Calculations on YbInGa intermetallic (P6₃mc) with phonons alone in r2SCAN, at 300 K yield a r2SCAN electron mean free path at 300 K of 24.5 nm.

With PBE+D3(BJ), we obtain for a sheet of TiSnSSe3 (Pm) (1 layer) a cleavage energy Ecl of 0.4 J/m².

Calculations on cubic strontium dichloride (external pressure of 1.5 GPa) with DFT-PBEsol yield a lattice constant a of 6.831 angstrom, a ρ_calc of 3.303 g/cc, a mean nearest-neighbour distance of 2.958 angstrom, a shortest Sr–neighbor distance in the first coordination shell of 2.958 angstrom, a longest Sr–neighbour distance in the first coordination sphere of 2.958 angstrom and a dilatation ΔV/V of -3.555 %. Experimentally, SrCl2 (cubic, Fm-3m) at ambient pressure has a = 7 Å. Experimentally, SrCl2 (fluorite, Fm-3m) at ambient pressure has a density of 3.052 g/cm³ (300 K, X-ray).

With r2SCAN+U, we obtain for BaLaCuFeO5 (P4mm) a ρ_calc of 6.47 g/cc and an energy relative to competing phases of -2 meV atom⁻¹.

With r2SCAN+rVV10, we obtain for BeKBO₃ (C2/m) a mean atomic volume of 12 Å^3/atom.

Calculations on PtBaHI (R3m) with hybrid DFT (HSE06) yield a calculated band gap of 3.8 eV.

Calculations on CsAuTe (cesium gold telluride) (Pnma) with DFT (r2SCAN) yield a ρ_calc of 6.07 g/cc, an energy relative to competing phases of 16 meV atom⁻¹ and a crystal binding energy relative to isolated atoms of 2.94 eV atom⁻¹.

Calculations on GeSb2I2 (R-3m) (temperature: 300, bands: hse06, carriers: holes, doping: 19) with AMSET (r2SCAN's bands fitted to HSE06's, with spin-orbit coupling) yield an AMSET-calculated hole mobility μh at 300 K of 39 cm2/V·s, a second-best-axis μp at 300 K computed with AMSET of 45 cm2/V·s, a polar optical phonon (POP) fraction of intrinsic hole scattering at 300 K of 96 %, a polar optical phonon scattering rate of holes in the pure crystal at 300 K of 110.6 per ps, an AMSET carrier mobility at a p-type doping level of 10¹⁹ cm⁻³ and T = 300 K of 82 cm2/V·s and an AMSET-predicted p-type electrical conductivity at a carrier density of 10¹⁹ cm⁻³ and T = 300 K of 131 S/cm.